At the PBEsol+DMFT level, La2PdCuO6 (space group R-3, rhombohedral) (+1% biaxial strain in the (0001) plane) shows a largest paramagnetic-state d-shell local moment at long times of 0.813 μB and a largest instantaneous d-electron local moment of 1.118 μB.
At the PBEsol+DMFT level, CoPtSe4 (space group P2/m, monoclinic) shows a largest paramagnetic-state d-shell local moment at long times of 0.067 μB, a largest instantaneous d-electron local moment of 1.340 μB and a quasiparticle mass enhancement factor m*/mb of 1.117.
At the PBEsol+DMFT level, CrPt (space group P4/mmm, tetragonal) shows a largest paramagnetic-state d-shell local moment at long times of 1.957 μB, a largest instantaneous d-electron local moment of 2.777 μB and a quasiparticle mass enhancement factor m*/mb of 3.713.
At the PBEsol+DMFT level, CuAl2-type Cr2B shows a largest paramagnetic-state d-shell local moment at long times of 0.238 μB and a largest instantaneous d-electron local moment of 1.937 μB.
At the PBEsol+DMFT level, FeRu5Sn6 (space group C2/m, monoclinic) shows a largest paramagnetic-state d-shell local moment at long times of 2.595 μB and a largest instantaneous d-electron local moment of 2.774 μB.
According to PBEsol+DMFT, MoN (space group P63/mmc, hexagonal) has a largest paramagnetic-state d-shell local moment at long times of 0.062 μB, a largest instantaneous d-electron local moment of 1.668 μB and a quasiparticle mass enhancement factor m*/mb of 1.112.
At the PBEsol+DMFT level, BaSrCaFeO6 (space group F-43m) shows a largest paramagnetic-state d-shell local moment at long times of 2.652 μB and a largest instantaneous d-electron local moment of 2.961 μB.
At the PBEsol+DMFT level, Ru2CoNi2Al3 (space group R3m, rhombohedral) (+1% uniaxial strain along [1-100]) shows a largest paramagnetic-state d-shell local moment at long times of 1.671 μB and a largest instantaneous d-electron local moment of 1.920 μB.
At the PBEsol+DMFT level, MnIr5 (space group P2/m) shows a largest paramagnetic-state d-shell local moment at long times of 2.167 μB and a largest instantaneous d-electron local moment of 2.853 μB.
At the PBEsol+DMFT level, Mn8Ga (space group I4/mmm) shows a largest paramagnetic-state d-shell local moment at long times of 0.583 μB, a largest instantaneous d-electron local moment of 2.123 μB and a quasiparticle mass enhancement factor m*/mb of 1.734.
According to PBEsol+DMFT, a Li dopant on a Ge site in GeCu2O4 (space group Fddd, orthorhombic) (1 in 4) (remark: not the ground state) has a largest paramagnetic-state d-shell local moment at long times of 0.518 μB and a largest instantaneous d-electron local moment of 0.896 μB.
According to PBEsol+DMFT, MgZrCoIn (space group F-43m, cubic) (on the lattice of MgZrIrIn) has a largest paramagnetic-state d-shell local moment at long times of 0.091 μB and a largest instantaneous d-electron local moment of 1.376 μB.
According to PBEsol+DMFT, TlNiAlF6 (space group P312, trigonal) (+3.6% biaxial strain in the (0001) plane, other dimensions held) has a largest paramagnetic-state d-shell local moment at long times of 1.942 μB and a largest instantaneous d-electron local moment of 1.956 μB.
According to PBEsol+DMFT, Fe3B (space group I-42m, tetragonal) has a largest paramagnetic-state d-shell local moment at long times of 0.969 μB, a largest instantaneous d-electron local moment of 1.990 μB and a quasiparticle mass enhancement factor m*/mb of 2.164.
At the PBEsol+DMFT level, Fe3CuBi2Sb2Te4 (space group Pm, monoclinic) (1 + 1 superlattice) (remark: not the ground state) shows a largest paramagnetic-state d-shell local moment at long times of 2.755 μB and a largest instantaneous d-electron local moment of 2.838 μB.
According to PBEsol+DMFT, a neutral Bi-site vacancy in CaRuBi2O8 (space group P2/m, monoclinic) (24-atom cell) has a largest paramagnetic-state d-shell local moment at long times of 0.591 μB and a largest instantaneous d-electron local moment of 1.741 μB.
At the PBEsol+DMFT level, Ca2MnBiO6 (space group C2/m, monoclinic) (-2.4% uniaxial strain along [010]) shows a largest paramagnetic-state d-shell local moment at long times of 3.135 μB and a largest instantaneous d-electron local moment of 3.336 μB.
According to PBEsol+DMFT, a vanadium dopant on a Cr site (next to 1 Cr, 1 Se and 5 Te) in Cr5Te6Se2 (space group C2/m, monoclinic) (1 in 10) has a largest paramagnetic-state d-shell local moment at long times of 3.452 μB and a largest instantaneous d-electron local moment of 3.665 μB.
At the PBEsol+DMFT level, Cd substituting for Cu (site 1 of 2) in AgCu2O4 (space group P-1) (25% Cd) shows a largest paramagnetic-state d-shell local moment at long times of 0.598 μB and a largest instantaneous d-electron local moment of 0.906 μB.
According to PBEsol+DMFT, Sc2Ni2Zn (space group Immm, orthorhombic) (-1.5% biaxial strain in the (010) plane) has a largest paramagnetic-state d-shell local moment at long times of 0.032 μB, a largest instantaneous d-electron local moment of 0.985 μB and a quasiparticle mass enhancement factor m*/mb of 1.083.
According to PBEsol+DMFT, RuTiAl (space group I4mm, tetragonal) has a largest paramagnetic-state d-shell local moment at long times of 0.312 μB, a largest instantaneous d-electron local moment of 1.612 μB and a quasiparticle mass enhancement factor m*/mb of 1.235.
According to PBEsol+DMFT, MnAsSiO (space group Pmma, orthorhombic) (remark: not the ground state) has a largest paramagnetic-state d-shell local moment at long times of 3.502 μB and a largest instantaneous d-electron local moment of 3.689 μB.
At the PBEsol+DMFT level, a Pd dopant on a Cu site in chalcopyrite CuBS2 (1 in 8) shows a largest paramagnetic-state d-shell local moment at long times of 0.084 μB and a largest instantaneous d-electron local moment of 0.514 μB.
At the PBEsol+DMFT level, Fe2B (space group I4/mcm, tetragonal) shows a largest paramagnetic-state d-shell local moment at long times of 0.860 μB, a largest instantaneous d-electron local moment of 1.931 μB and a quasiparticle mass enhancement factor m*/mb of 2.106.